Simulation summary

NbOsP in F-43m / r2SCAN / volume 16.9 Å³ per atom
Ni5FeTe4 (nickel iron telluride) in Pc / r2SCAN / net moment 0.00 μB per atom
β-WB in Cmcm, (010) surface, slab: large / RPBE / adsorption energy of C by RPBE 1.31 eV / adsorption energy of O by RPBE -0.29 eV / adsorption energy of C less that of O by RPBE 1.59 eV
O6 Sb1 Sc1 Zn2 in R3, T = 300 K / r2SCAN / frequency below which heat is carried in 100 nm grains (50%) 79 cm-1 / frequency below which heat is carried in 100 nm grains (90%) 278 cm-1
K2NaInSb2 (potassium sodium indium antimonide) in Cmce, (010) face, terminated by K over Sb, from the bulk band edges / r²SCAN+rVV10 / surface ionization energy 2.56 eV
BaCa2Si3O9 in P-1, neutral Ca vacancy, Ca-rich / r2SCAN / defect formation energy 10.88 eV
Ag2 Cd1 Se1 Si1 Te3 in Cm / r2SCAN (remark: doubtful) / hole mass (harmonic mean over directions) 0.245 m_e
P6_3/mmc Ti(0001) grown on P-4m2 InGaSb2(100) [zincblende (110)] / r²SCAN+rVV10 (remark: this method failed a lab check: work of separation) / work of separation 2.47 J/m²
ZnInAlS4 (zinc indium aluminum sulfide) in I-4 / r2SCAN / powder d 10.7 pm/V / largest d with pump and harmonic polarised alike 14.6 pm/V / Miller ratio 0.155 pm/V
BaSrZnAs2 (barium strontium zinc arsenide) in Cmc2_1 / HSE06+SOC / undoped conductivity over relaxation time (a, 600 K) 0.00018 ×10¹⁸ per Ω m s / undoped conductivity over relaxation time (a, 900 K) 0.012 ×10¹⁸ per Ω m s / undoped conductivity over relaxation time (b, 600 K) 4.8e-05 ×10¹⁸ per Ω m s / undoped conductivity over relaxation time (b, 900 K) 0.0027 ×10¹⁸ per Ω m s / undoped conductivity over relaxation time (c, 600 K) 8.7e-05 ×10¹⁸ per Ω m s / undoped conductivity over relaxation time (c, 900 K) 0.0060 ×10¹⁸ per Ω m s
barium sulfide (BaS) in P6_3/mmc / r²SCAN+rVV10 / hole mass (in the ab plane) 1.7 m_e / hole mass (along c) 0.26 m_e
C2 Ga1 S1 Ta4 in P-6m2 / r2SCAN / field gradient Vzz (S) 5.18 ×10²¹ V/m² / field gradient's asymmetry (S) 0.00 / quadrupole coupling size (S) 8.69 MHz / highest NQR line (S) 4.34 MHz